First-principles data

Th3As2Se in Immm was studied in r²SCAN+rVV10, where its total magnetic moment per atom equals 0.00 μ_B/atom. Within PET-OMat-S (machine-learned potential), FeIr7 in Fm-3m (remark: not the ground state; without LO-TO splitting) is found to have a top zone-centre optical mode of 202 1/cm. Within DFT-r2SCAN, interstitial H in amorphous SnO2 (mean over sites) (remark: the same calculation in HSE06 failed its lab check; a learned potential made the glass; only 1 of 6 sites gave a value) is found to have a (−1/+1) charge transition level above the VBM of 2.04 eV. scheelite-type barium tungstate was studied in PBE+D3, where its V/N equals 16.9 A^3/atom. Within DFT-r2SCAN, Mg5RhPt4 in P4/mmm is found to have a bare intraband plasma frequency ħω_p of 5.13 eV, a smallest principal value of unscreened ħω_p of 4.67 eV, a position of the lowest plasmon resonance of 15.69 eV, a −ε_1/ε_2 at 633 nm of 0.88, a total solar absorptance of an opaque surface of 28 % and a luminous transmittance T_lum for a 10 nm thin film of 30 %. Within DFT-r2SCAN, BaCaAuSi3 in Fmmm is found to have a density of states at the Fermi energy of 0.14 per eV per atom. Sr2MnCu3Ge4 in C222 was studied in DFT-PBEsol, where its density of states within about 0.4 eV of the Fermi energy equals 0.417 states/eV per atom, its spin polarization near the Fermi level equals 14.10 % and its largest on-site spin moment equals 3.112 μB. Within r²SCAN+rVV10, CsCdPdBr6 in C2 is found to have a total magnetic moment per atom of 0.11 μ_B/atom.